PBE run on ScAlP2 in P3m1 finished: unit cell volume = 94.13 Å³, number of atoms in the cell = 4, volume per atom = 23.53 Å³
PET-OMat-S (machine-learned potential) run on Cu2Ga2Sn in #164 finished: unit cell volume = 90.99 Å³, number of atoms in the cell = 5
PET-OMat-S (machine-learned potential) run on TiWO5 in #8 finished: unit cell volume = 190.1 Å³, number of formula units Z = 2, volume per atom = 13.58 Å³
MACE-MPA-0 (machine-learned potential) run on CdHgS2 in R3m finished: unit cell volume (hexagonal axes) = 641.6 Å³, number of atoms in the cell = 24
SevenNet-l3i5 (machine-learned potential) run on ordered ZnS0.25Te0.25Se0.5 in #6 finished: unit cell volume = 387.3 Å³, number of atoms in the cell = 16
PBEsol run on ordered Si0.5Ge0.125Sn0.375 in #25 finished: unit cell volume (8 atoms) = 202.1 Å³
PBE run on La2HfN2S2 in P-6m2 finished: unit cell volume = 142.9 Å³, number of formula units Z = 1
PBEsol run on BaZrPI in R3m finished: unit cell volume (hexagonal axes) = 335.0 Å³, number of formula units Z = 3, volume per atom = 27.92 Å³
PBE run on Ni4Bi3Sb in #187 finished: unit cell volume (8 atoms) = 157.6 Å³, volume per atom = 19.70 Å³
r2SCAN+U run on MgMnScO4 in #166 finished: unit cell volume (hexagonal axes) = 475.9 Å³, number of formula units Z = 6
PET-MAD-S 1.6+D3(BJ) (machine-learned potential) run on BaAs2Cl8 in C2/m finished: unit cell volume (Z = 2) = 606.8 Å³
r2SCAN+rVV10 run on AgCu2AsO4 in #112 finished: unit cell volume = 198.9 Å³, number of atoms in the cell = 16, volume per atom = 12.43 Å³
PET-OMat-S (machine-learned potential) run on LiCa4GaAs4 in #8 finished: unit cell volume = 492.8 Å³, number of atoms in the cell = 20
WC run on Ti4RhCu in #65 finished: unit cell volume = 179.6 Å³, number of atoms in the cell = 12
rVV10 run on Zr2Se3Te in #12 finished: unit cell volume = 661.7 Å³, number of formula units Z = 4
r2SCAN run on NaPuO2 in #15 finished: unit cell volume (Z = 8) = 477.4 Å³, volume per atom = 14.92 Å³